Compound & Symmetry & Functional & Result \\
\hline
monoclinic KNaS3Zr & C2/c, No. 15 & r2SCAN+rVV10 shifted to the HSE06 gap & index of refraction at 589 nm along a principal axis tilted 26° from a 2.16; RI at 589 nm (along b) 2.38; principal refractive index at 589 nm (axis inclined 12° to c) 2.38 \\
tetragonal AuCl2Cs4I & I4/mmm, No. 139 & r2SCAN+rVV10 shifted to the HSE06 gap & no(589 nm) 1.82; nc(589 nm) 1.81 \\
rhombohedral Sc2Se3 & R-3, No. 148 & r2SCAN shifted to the HSE06 gap & no(589 nm) 3.29; nc(589 nm) 3.30 \\
monoclinic FeNa3O3 & P2_1/c, No. 14 & r2SCAN+U shifted to the HSE06 gap & RI at 589 nm (along b) 1.77; refractive index at 589 nm for light polarized nearly perpendicular to the ab plane 1.78; index of refraction at 589 nm along a principal axis tilted 8° from a 1.83 \\
monoclinic AgHgSbSe2 & P2_1/m, No. 11 & r2SCAN+rVV10 shifted to the HSE06 gap & RI at 589 nm (along b) 3.10; principal refractive index at 589 nm (axis inclined 44° to c) 3.34; index of refraction at 589 nm along a principal axis tilted 37° from a 3.80 \\
monoclinic AgF7Ru & P2_1/c, No. 14 & r2SCAN shifted to the HSE06 gap & principal refractive index at 589 nm (axis inclined 42° to c) 1.76; index of refraction at 589 nm along a principal axis tilted 20° from a 2.19; RI at 589 nm (along b) 2.54 \\
monoclinic CsGaSe3 & P2_1/c, No. 14 & r2SCAN+rVV10 shifted to the HSE06 gap & index of refraction at 589 nm along a principal axis tilted 13° from a 2.23; RI at 589 nm (along b) 2.33; principal refractive index at 589 nm (axis inclined 29° to c) 2.48 \\
Li7PaSe6 & R3 & r2SCAN shifted to the HSE06 gap & no(589 nm) 2.37; nc(589 nm) 2.43 \\